Computed values

| crystal | space group | method | result |
|---|---|---|---|
| mercury oxide Hg2O | Pn-3m | DFT-PBE | unit cell volume 147.9 Å³; number of formula units Z 2 |
| Sr3PtAl2InGe2 | Amm2 | DFT-r2SCAN | unit cell volume 425.8 Å³; number of formula units Z 2 |
| BiSb3S4Se2 | Cm | rVV10 | unit cell volume 532.8 Å³; number of formula units Z 2 |
| hafnium zirconium niobium oxide HfZr2NbO8 | Pmm2 | DFT-PBE | unit cell volume (12 atoms) 135.1 Å³ |
| Nd3Cu4Sn4 | Immm | DFT-r2SCAN | unit cell volume 479.6 Å³; number of formula units Z 2 |
| cesium silver titanium sulfide Cs2Ag2TiS4 | P42/mcm | revPBE | unit cell volume 554.0 Å³; number of formula units Z 2 |
| yttrium thorium hydride YThH4 | P4/mmm | DFT-r2SCAN | unit cell volume 76.26 Å³; number of formula units Z 1 |
| calcium iridium oxide Ca3IrO6 | R-3 | DFT-r2SCAN | unit cell volume (hexagonal axes) 828.6 Å³; number of formula units Z 6 |
| Sc-Mg-Cu compound ScMgCu2 | Fm-3m | DFT-r2SCAN | unit cell volume 255.7 Å³; number of formula units Z 4 |
| Pd-Ni-In compound PdNiIn2 | Fm-3m | PET-OMat-S (machine-learned potential) | unit cell volume (Z = 4) 271.1 Å³; volume per atom 16.94 Å³ |
| ordered Sr0.25Ca0.75S | Cmmm | DFT-PBEsol | unit cell volume (16 atoms) 374.3 Å³; volume per atom 23.39 Å³ |
| Sc-Co-Zn compound Sc12Co6Zn | Im-3 | DFT-r2SCAN | unit cell volume (Z = 2) 713.6 Å³ |
| KNO2 | Imm2 | MACE-MPA-0 (machine-learned potential) | unit cell volume 157.1 Å³; number of formula units Z 2 |
| calcite-type ScBO3 | R-3c | DFT-PBE | unit cell volume (hexagonal axes) 307.1 Å³; number of atoms in the cell 30 |
| UNi2 | P6/mmm | DFT-r2SCAN | unit cell volume 44.04 Å³; number of atoms in the cell 3 |
| Zn5SeTe4 | Imm2 | PET-OMat-S (machine-learned potential) | unit cell volume 566.2 Å³; number of formula units Z 2; volume per atom 28.31 Å³ |